## hexagonal zinc telluride in P6₃mc, #186
GW (G₀W₀@r²SCAN) results
computed lowest direct bandgap: 2.418 eV
observed: ZnTe (sphalerite, F-43m): band gap = 2.25 eV (at Γ)

## amorphous Co₀.₆₂B₀.₂₈Si₀.₁
r²SCAN results
remark: a learned potential made the glass
constant-volume specific heat (harmonic approximation, 500 K): 0.544 J g⁻¹ K⁻¹
constant-volume specific heat (harmonic approximation, 600 K): 0.557 J g⁻¹ K⁻¹

## hexagonal O₂RbSc in P6₃/mmc, #194
r²SCAN results
G-modulus: 63.0 GPa
elastic modulus: 158 GPa
transverse contraction ratio: 0.25
density ρ: 4.61 g/cm³
bulk modulus under hydrostatic loading: 106 GPa
universal anisotropy index (5G_V/GR + KV/KR − 6): 0.68

## rhombohedral S₃SbSc in R3m, #160
r²SCAN+D4 results
sliding barrier ΔE_slide: 1.71 meV/Å^2
sliding barrier ΔE_slide (larger value if there are two inequivalent gaps): 1.71 meV/Å^2

## tetragonal ordered AlP₀.₇₅As₀.₂₅ in P4̄m2, #115
GGA-PBEsol results
incompressibility: 83 GPa

## tetragonal Ga₁₆Ir₃La₄ in P4/mmm, #123
r²SCAN results
absorption cross section per particle volume (C_abs/V) for a small sphere immersed in water, 400 to 700 nm: 12 μm²/μm³
absorption cross section per particle volume (C_abs/V) for a small sphere immersed in water, 700 to 1350 nm: 3.0 μm²/μm³

## Sc2PtSn in P21/m
r²SCAN results
solar absorptance of an opaque sample: 45 %
visible light transmission (VLT) through a 10 nm film: 26 %
spectral width of the hyperbolic regime: 0.00 eV
mean interband ε″ (800–2500 nm): 36

## trigonal RhRuV in P3m1, #156
r²SCAN results
unscreened free-electron (Drude) plasma energy: 3.49 eV
smallest eigenvalue of the unscreened plasma frequency tensor: 3.03 eV
first (lowest) plasmon energy: 10.30 eV
solar absorptance of an opaque sample: 32 %
visible light transmission (VLT) through a 10 nm film: 6 %
spectral width of the hyperbolic regime: 0.00 eV

## monoclinic Bi₂HoK₃Se₆ in C2/m, #12
r²SCAN+rVV10 results
E_form: -1.30 eV/atom

## rhombohedral AgCd₂Li₆ in R3̄m, #166
r²SCAN results
computed energy gap: 0.00 eV

## tetragonal CaNOY in P4/mmm, #123
r²SCAN results
E_form: -2.59 eV/atom

## cubic Co₃Cu₃O₁₂Te₂ in I2₁3, #199
HSE results
largest magnitude of the magnetisation integrated over one Co-centred atomic sphere: 2.61 μ_B
largest magnitude of the magnetisation integrated over one Cu-centred atomic sphere: 0.76 μ_B

## rhombohedral Pb₂Te₃ in R3̄m, #166
r²SCAN results
D(E) averaged from about 0.2 eV below to about 0.2 eV above EF: 0.772 states/eV per atom

## monoclinic CsS₄TiY in P2₁/m, #11
r²SCAN+rVV10 results
electron band mass: 2.60 m0

## chalcopyrite zinc tin diarsenide
r²SCAN results
E_form: -0.26 eV/atom
observed: formation enthalpy = -58.6 kJ/mol

## La4SnS3 in I4/mmm
r²SCAN+rVV10 results
absorption cross section per particle volume (C_abs/V) for a small sphere immersed in water, 400 to 700 nm: 21 μm²/μm³
absorption cross section per particle volume (C_abs/V) for a small sphere immersed in water, 700 to 1350 nm: 15 μm²/μm³